CuI2Br4 in P1 | r2SCAN+rVV10 | net moment 0.00 μB per atom
TaNb2C3 (tantalum niobium carbide) in C2/m | r2SCAN | net moment 0.00 μB per atom
Sc3MgAg4 intermetallic in P4/mmm | PBEsol | net moment 0.00 μB per atom
PtCo4Pd in P3m1 | r2SCAN | net moment 1.35 μB per atom
NbFe6Al5 intermetallic in Immm | r2SCAN | net moment 0.00 μB per atom
NiAs2O4 in P4_2/mbc | r2SCAN+U | net moment 0.00 μB per atom
GdTc4Ge2 in Cmmm | r2SCAN | net moment 0.00 μB per atom
zinc-blende GaSb in F-43m | HSE06+D3 | net moment 0.00 μB per atom
Sr2Mg3In2 intermetallic in C2/m | r2SCAN | net moment 0.04 μB per atom
CrZn3P4 in P-1 | r2SCAN+rVV10 | net moment 0.00 μB per atom
As16O41 in C2 | r2SCAN | net moment 0.00 μB per atom
Y2Mn7B3 (yttrium manganese boride) in P6/mmm | r2SCAN | net moment 0.88 μB per atom
NiCo2O6 in C2/m | r2SCAN+U+rVV10 | net moment 0.00 μB per atom
Sr2CaO3 (strontium calcium oxide) in Fddd | r2SCAN | net moment 0.00 μB per atom
Ca2AuC8 in C2/m | r2SCAN | net moment 0.00 μB per atom
Fe2Co3 intermetallic, slab model of the (0001) surface, ~8 Å thick ({111} of the parent cubic lattice), outermost Co replaced by Pd | HSE06 | net moment 2.09 μB per atom
Y4BS3 in Pm-3m | PBEsol | net moment 0.00 μB per atom
Fe2Pd3Ni3 intermetallic in Pmmm, (001) plane strained biaxially by -2% | LDA | net moment 1.11 μB per atom
Ti4Pd5 intermetallic in P6_3/mcm | r2SCAN | net moment 0.00 μB per atom
TlFeB2O6 in R-3 | LDA+U (remark: not the ground state) | net moment 0.50 μB per atom
InGa5Hf9N9S3Cl3 in P-3 | r2SCAN+rVV10 | net moment 0.00 μB per atom
ordered TiGe0.125Si0.875 in Pm | r2SCAN | net moment 0.00 μB per atom
CaCr6Sn intermetallic in Pmma | r2SCAN | net moment 0.00 μB per atom
Ta6CoZnCu8O24 in R3 | r2SCAN | net moment 0.00 μB per atom